First-principles data

Li2Mg3SnP4 (I-42m) by r²SCAN -> unit cell volume 421.0 Å³, number of atoms in the cell 20, volume per atom 21.05 Å³
Pb2 Se1 Te1 (P4/mmm) by GGA-PBEsol -> unit cell volume 124.0 Å³, number of formula units Z 1, volume per atom 30.99 Å³